Computed values

We ran DFT (r2SCAN) on Hf2ZrZnN (Cmcm) and found that its energy above the hull (EAH) is 3 meV/atom, its cohesive energy (E_coh) is 5.92 eV atom⁻¹, its total density of states (TDOS) at EF is 0.68 per eV per atom, its unrenormalised electronic heat capacity coefficient is 8.00 mJ/(mol K²), its ρ is 10.59 g/cc and its spin-orbit-corrected formation energy per atom is -0.987 eV atom⁻¹.
When Ag2InSbO6 (Pnnn) is calculated with PET-OMat, harmonic, on a structure that the potential relaxed and DFT didn't, the ω_upper/ω_lower of the lowest phonon gap (MLIP, 1 if none) is 1.02, the zero-point energy from a machine-learned potential is 53.0 meV/atom and the vibrational entropy at 298 K by a learned potential is 253 J/(mol K).
When Sr2Gd2O5 (Pbam) is calculated with PET-OMat, harmonic, at constant volume, on a structure that the potential relaxed and DFT didn't, the constant-volume heat capacity CV at 298 K (MLIP, harmonic approximation) is 196.2 J/(mol K).
When L21 TaCo2Al (-2.25% strain along [110], no Poisson relaxation) is calculated with PBEsol+DMFT, the electronic heat capacity coefficient is 19.056 mJ/(mol K²).
We ran DFT (r2SCAN) on CaNiSn (Pnma) and found that its energy above the hull (EAH) is 4 meV/atom, its cohesive energy (E_coh) is 3.83 eV atom⁻¹, its total density of states (TDOS) at EF is 0.54 per eV per atom, its unrenormalised electronic heat capacity coefficient is 3.84 mJ/(mol K²), its ρ is 5.79 g/cc and its spin-orbit-corrected formation energy per atom is -0.498 eV atom⁻¹.
When BaMgPd (Cmcm) is calculated with r2SCAN+rVV10, the energy above the hull (EAH) is 51 meV/atom, the cohesive energy (E_coh) is 3.26 eV atom⁻¹, the total density of states (TDOS) at EF is 0.59 per eV per atom, the unrenormalised electronic heat capacity coefficient is 4.17 mJ/(mol K²) and the ρ is 4.83 g/cc.
When a (010) slab of HfNb3C2N2 (Cm) (6.1 Å thin film) is calculated with PBEsol+DMFT, the electronic heat capacity coefficient is 5.408 mJ/(mol K²).
We ran DFT (r2SCAN) on PrMgGa (P-62m) and found that its energy above the hull (EAH) is 0.0 meV/atom, its total density of states (TDOS) at EF is 0.12 per eV per atom, its unrenormalised electronic heat capacity coefficient is 0.87 mJ/(mol K²) and its ρ is 5.27 g/cc.
We ran PET-MAD, harmonic, on a structure that the potential relaxed and DFT didn't on Bi2PtO6 (P312) and found that its ω_upper/ω_lower of the lowest phonon gap (MLIP, 1 if none) is 1.42, its zero-point energy from a machine-learned potential is 60.2 meV/atom and its vibrational entropy at 298 K by a learned potential is 209.7 J/(mol K).
When Cu2PdSi (Cmcm) is calculated with DFT (r2SCAN), the energy above the hull (EAH) is 74 meV/atom, the cohesive energy (E_coh) is 4.37 eV atom⁻¹, the total density of states (TDOS) at EF is 0.26 per eV per atom, the unrenormalised electronic heat capacity coefficient is 2.40 mJ/(mol K²) and the ρ is 8.53 g/cc.
We ran DFT (r2SCAN) on Sr4PdCu3 (Pmm2) and found that its energy above the hull (EAH) is 26 meV/atom, its cohesive energy (E_coh) is 3.06 eV atom⁻¹, its total density of states (TDOS) at EF is 0.45 per eV per atom, its unrenormalised electronic heat capacity coefficient is 8.48 mJ/(mol K²) and its ρ is 4.79 g/cc.
We ran r2SCAN+rVV10 on In4AsSe3 (I4/mmm) and found that its energy above the hull (EAH) is 80 meV/atom, its cohesive energy (E_coh) is 3.22 eV atom⁻¹, its total density of states (TDOS) at EF is 0.33 per eV per atom, its unrenormalised electronic heat capacity coefficient is 6.24 mJ/(mol K²) and its ρ is 6.66 g/cc.
We ran DFT (r2SCAN) on Sc3Co8Sn (P3m1) and found that its energy above the hull (EAH) is 27 meV/atom, its cohesive energy (E_coh) is 4.66 eV atom⁻¹, its total density of states (TDOS) at EF is 0.74 per eV per atom, its unrenormalised electronic heat capacity coefficient is 20.9 mJ/(mol K²), its ρ is 7.28 g/cc and its spin-orbit-corrected formation energy per atom is -0.232 eV atom⁻¹.
When BaSr2CoO5 (I4/mcm) is calculated with r2SCAN+U, the S_vib(50 K) is 20.7 J/(mol K), the S_vib(100 K) is 73.8 J/(mol K), the S_vib(200 K) is 170.1 J/(mol K), the S_vib(298 K) is 242.1 J/(mol K), the S_vib(600 K) is 384.3 J/(mol K) and the S_vib(1000 K) is 495.9 J/(mol K).
We ran DFT (r2SCAN) on Yb2Pd2Cd (P4/mbm) and found that its energy above the hull (EAH) is 5 meV/atom, its cohesive energy (E_coh) is 3.41 eV atom⁻¹, its total density of states (TDOS) at EF is 0.99 per eV per atom, its unrenormalised electronic heat capacity coefficient is 11.65 mJ/(mol K²), its ρ is 10.26 g/cc and its spin-orbit-corrected formation energy per atom is -0.771 eV atom⁻¹.
When MoPt4 (I4/m) is calculated with PBEsol+DMFT, the electronic heat capacity coefficient is 10.200 mJ/(mol K²).
We ran DFT-PBEsol on TiTaMo2 (F-43m) and found that its lowest q = 0 optical phonon frequency ν_opt (minus sign if imaginary) is 164.6 cm^-1, its linear CTE α_avg (300 K) is 6.671 10⁻⁶/K, its Grüneisen parameter at 300 K is 1.722, its Cp at 300 K is 97.44 J/(mol K) and its entropy (298.15 K) is 127.48 J/(mol K).
We ran r2SCAN+rVV10 on Tl2U2HfTe6 (C2/m) and found that its energy above the hull (EAH) is 38 meV/atom, its cohesive energy (E_coh) is 4.33 eV atom⁻¹, its total density of states (TDOS) at EF is 0.04 per eV per atom, its unrenormalised electronic heat capacity coefficient is 1.2 mJ/(mol K²), its ρ is 7.66 g/cc and its spin-orbit-corrected formation energy per atom is -0.796 eV atom⁻¹.
We ran DFT (r2SCAN) on orthorhombic-I ZrO2 and found that its S_vib(50 K) is 1.5 J/(mol K), its S_vib(100 K) is 9.3 J/(mol K), its S_vib(200 K) is 30.6 J/(mol K), its S_vib(298 K) is 50.7 J/(mol K), its S_vib(600 K) is 95.1 J/(mol K) and its S_vib(1000 K) is 131.7 J/(mol K). As measured, ZrO2 (baddeleyite, P21/c) has a standard entropy of 50.3 J/(mol K) (298 K).
When Fe (Fm-3m) is calculated with PET-OMAD-S (machine-learned potential), the linear CTE α_avg (300 K) is 11.12 10⁻⁶/K, the Grüneisen parameter at 300 K is 2.622, the Cp at 300 K is 23.28 J/(mol K) and the entropy (298.15 K) is 25.01 J/(mol K). As measured, Fe (Im-3m) has a Grüneisen parameter of 1.66 (adiabatic decompression), a heat capacity of 25 J/(mol K) and a standard entropy of 27.78 J/(mol K) (298.15 K). As measured, Fe (bcc, Im-3m) has a linear thermal expansion coefficient of 11.9 10⁻⁶/K (294 K).
When NiAu (R-3m) is calculated with PBEsol+DMFT, the electronic heat capacity coefficient is 23.26 mJ/(mol K²).
We ran DFT (r2SCAN) on Sc2PdAl8 (P4/mmm) and found that its energy above the hull (EAH) is 11 meV/atom, its cohesive energy (E_coh) is 4.24 eV atom⁻¹, its total density of states (TDOS) at EF is 0.29 per eV per atom, its unrenormalised electronic heat capacity coefficient is 7.5 mJ/(mol K²) and its ρ is 3.63 g/cc.
We ran r2SCAN, harmonic, at constant volume on Nb2BS (P63/mmc) and found that its r²SCAN-calculated harmonic lattice heat capacity Cv at 298 K is 80.0 J/(mol K).
When CuCr2WO8 (Cmmm) is calculated with r2SCAN+U, the energy above the hull (EAH) is 54 meV/atom, the total density of states (TDOS) at EF is 0.41 per eV per atom, the unrenormalised electronic heat capacity coefficient is 11.5 mJ/(mol K²), the ρ is 6.55 g/cc and the DOS at EF with SOC is 0.41 per eV per atom.